Simulation summary

At the r²SCAN+rVV10 level, Pm-3m FeCo(110) on Ia-3 Sc2O3(110) shows a shortest interfacial contact distance of 2.01 angstrom and an interface dipole Δ of 2.08 eV. At the r²SCAN+rVV10 level, rhombohedral Ni3Se2(11-20)/orthorhombic BaPdS2(110) shows a shortest interfacial contact distance of 2.14 angstrom and an interface dipole Δ of 1.22 eV. According to r²SCAN+rVV10, cubic CoSi2(110)/cubic KZnF3(100) has a shortest interfacial contact distance of 1.71 angstrom and an interface dipole Δ of 0.0504 eV. At the r²SCAN+rVV10 level, tetragonal MgGeP2(001)/tetragonal ZnGeAs2(100) shows a shortest interfacial contact distance of 2.31 angstrom. At the r²SCAN+rVV10 level, cubic Ir(111)/cubic SiC2N4(111) shows a shortest interfacial contact distance of 2.16 angstrom. At the r²SCAN+rVV10 level, Fm-3m Au(111) on I-4 ZnGa2S4(100) shows a shortest interfacial contact distance of 2.37 angstrom and an interface dipole Δ of -0.780 eV. According to r²SCAN+rVV10, orthorhombic V2MoO8(010)/cubic GaAs(110) has a shortest interfacial contact distance of 1.82 angstrom. At the r²SCAN+rVV10 level, monoclinic Pd7Se2(001)/cubic SrS(100) shows a shortest interfacial contact distance of 2.34 angstrom and an interface dipole Δ of 1.58 eV. According to r²SCAN+rVV10, orthorhombic ZnSiN2(010)/trigonal AlPO4(10-10) has a shortest interfacial contact distance of 1.77 angstrom. At the r²SCAN+rVV10 level, hexagonal Co(0001)/cubic CaF2(111) shows a shortest interfacial contact distance of 2.34 angstrom and an interface dipole Δ of 1.17 eV. According to r²SCAN+rVV10, orthorhombic NiB(110)/rhombohedral LaCuO2(01-12) has a shortest interfacial contact distance of 1.93 angstrom and an interface dipole Δ of 1.42 eV. At the r²SCAN+rVV10 level, orthorhombic TiSi(001)/rhombohedral SnSb2Te4(0001) shows a shortest interfacial contact distance of 2.71 angstrom and an interface dipole Δ of -0.30 eV. According to r²SCAN+rVV10, cubic NbN(100)/cubic GaN(100) has a shortest interfacial contact distance of 1.81 angstrom and an interface dipole Δ of -4.49 eV. According to r²SCAN+rVV10, trigonal SrMg2Bi2(10-11)/SiO2(101) [I-42d] has a shortest interfacial contact distance of 1.96 angstrom. At the r²SCAN+rVV10 level, Fm-3m YH2(111) on Pnma SnS(100) shows a shortest interfacial contact distance of 2.51 angstrom and an interface dipole Δ of -0.541 eV. According to r²SCAN+rVV10, P63/mmc Pm(0001) on I-42m Cu2ZnGeSe4(101) has a shortest interfacial contact distance of 2.80 angstrom and an interface dipole Δ of -1.53 eV.